With PBEsol, we obtain for Au substituting for Y in 2H-YCuO2 (space group P63/mmc) (1 in 8) an a-axis lattice constant of 3.519 Å, a cell parameter along the c axis of 11.31 Å, an average nearest-neighbor distance at the 6-coordinate dopant site of 2.347 Å and a volumetric strain based on volume per atom of -0.504 %.
Calculations on CaLaNiIr (space group Amm2) with r2SCAN yield a density of states at the Fermi energy including spin-orbit interaction of 0.43 per eV per atom and a cohesive energy including spin-orbit coupling of 4.64 eV atom⁻¹.
Calculations on RbTlV2Cl8 (space group R-3, #148) with HSE06 yield a largest magnitude of the magnetisation integrated over one V-centred atomic sphere of 1.66 μ_B.
With HSE06 + spin-orbit coupling, we obtain for hole carriers in Cu3Mg2SbO6 (space group R-3c, #167) a peak thermoelectric power factor per relaxation time at 300 K of 24 ×10¹⁰ W/(m K² s), a peak thermoelectric power factor per relaxation time at 600 K of 57 ×10¹⁰ W/(m K² s) and a peak thermoelectric power factor per relaxation time at 900 K of 75 ×10¹⁰ W/(m K² s).
With HSE06, we obtain for HfSn2PtS8 (space group C2/m, #12) (-1.5% biaxial strain in the (100) plane) a lowest q = 0 optical phonon frequency ν_opt (minus sign if imaginary) of -33.57 1/cm.
Calculations on VIr3 (space group Pm-3m) with PBEsol + spin-orbit coupling yield a λ_ep of 0.28, a partial λ of the lowest three phonon branches relative to λ_tot of 21 %, a superconducting T_c of 0.00 K, a superconducting critical temperature T_c (anisotropic calculation) of 0.00 K, an electronic specific heat coefficient γ including electron-phonon enhancement of 6.1 mJ/(K² mol of formula units) and a spin-summed density of states at the Fermi energy of 0.50 per eV per atom.
Calculations on Pd7InTe2 (space group I4/mmm) with r2SCAN yield an ε_2^inter(3 eV) of 8.5 and an ε_2^inter(5 eV) of 5.4.
Calculations on Si5C3Sn2 (space group Cm) with MACE-MPA-0 (machine-learned potential) yield a polycrystalline transverse sound velocity of 3.267 km/s and a Debye temperature (elastic) of 429.3 K.